Simulation summary

Task: estimate the r2SCAN and r2SCAN+rVV10 result for Cd5SeS4 [R3m].
Answer: electronic permittivity 5.70, ionic permittivity 3.43, refractive index 2.39, birefringence 0.007, reflectance below the gap 0.168 and electronic polarisability 37.4 Å³ per formula unit

Task: estimate the r2SCAN meta-GGA result for Al5C3N [P63/mmc].
Answer: electronic permittivity 6.52, ionic permittivity 10.9, refractive index 2.55, birefringence 0.136, reflectance below the gap 0.191 and electronic polarisability 15.4 Å³ per formula unit

Task: estimate the r2SCANh result for Sr6CaSn(BO3)6 [R-3].
Answer: electronic permittivity 2.92, lowest optical vibration at Γ 86 cm⁻¹ and highest vibration at Γ, with the longitudinal shift 1392 cm⁻¹

Q: What does r2SCAN meta-GGA give for Mg2SnSiP4 [I-4]?
A: The electronic permittivity is 7.97, the ionic permittivity is 2.53, the refractive index is 2.82, the birefringence is 0.089, the reflectance below the gap is 0.227 and the electronic polarisability is 30.6 Å³ per formula unit.

Task: estimate the RPBE result for Sr2Nb2O7 [Cmc21].
Answer: electronic permittivity 4.44

Q: What does PBEsol+U give for trirutile nickel tantalate?
A: The electronic permittivity is 5.66, the ionic permittivity is 25.0, the refractive index is 2.38, the birefringence is 0.113, the reflectance below the gap is 0.166 and the electronic polarisability is 14.8 Å³ per formula unit.

Task: estimate the r2SCAN+U+rVV10 and HSE06 result for Mn4SiO4(TeO3)Cl2 [P2_1/m].
Answer: electronic permittivity 3.58, ionic permittivity 8.34, refractive index 1.89, birefringence 0.092, reflectance below the gap 0.095 and electronic polarisability 24.3 Å³ per formula unit

Q: What does HSE06 hybrid DFT give for Cs3ZnCl5 [I4/mcm]?
A: The electronic permittivity is 2.59, the refractive index is 1.61, the birefringence is 0.002, the reflectance below the gap is 0.054 and the electronic polarisability is 24.6 Å³ per formula unit.

Q: What does HSE06 hybrid DFT give for LaAgTeS [R-3m]?
A: The electronic permittivity is 7.45, the refractive index is 2.73, the birefringence is 0.006, the reflectance below the gap is 0.215 and the electronic polarisability is 18.1 Å³ per formula unit.

Q: What does HSE06 hybrid DFT give for La2ZnRuO6 [R-3]?
A: The electronic permittivity is 5.32, the refractive index is 2.31, the birefringence is 0.054, the reflectance below the gap is 0.156 and the electronic polarisability is 17.5 Å³ per formula unit.

Q: What does HSE06 hybrid DFT give for CaSb2S4 [C2]?
A: The electronic permittivity is 6.90, the refractive index is 2.63, the birefringence is 0.420, the reflectance below the gap is 0.201 and the electronic polarisability is 28.0 Å³ per formula unit.

Q: What does r2SCAN meta-GGA give for Rb2U3O8(TeO3)2 [P-1]?
A: The electronic permittivity is 3.63, the ionic permittivity is 11.5, the refractive index is 1.91, the birefringence is 0.346, the reflectance below the gap is 0.097 and the electronic polarisability is 42.5 Å³ per formula unit.

Q: What does HSE06 hybrid DFT give for AgCuZnF6 [P-31c]?
A: The electronic permittivity is 5.99, the refractive index is 2.45, the birefringence is 0.180, the reflectance below the gap is 0.176 and the electronic polarisability is 17.3 Å³ per formula unit.

Task: estimate the HSE06 hybrid DFT result for ZnScAlS4 [Imma].
Answer: electronic permittivity 5.98, refractive index 2.45, birefringence 0.036, reflectance below the gap 0.176 and electronic polarisability 20.2 Å³ per formula unit

Task: estimate the r2SCAN meta-GGA result for Ag3RhF6 [C2/m].
Answer: electronic permittivity 3.77, ionic permittivity 5.03, refractive index 1.94, birefringence 0.102, reflectance below the gap 0.103 and electronic polarisability 15.8 Å³ per formula unit

Q: What does HSE06 hybrid DFT give for AgCuAl2O4 [P-6m2]?
A: The electronic permittivity is 4.73, the refractive index is 2.18, the birefringence is 0.176, the reflectance below the gap is 0.137 and the electronic polarisability is 11.1 Å³ per formula unit.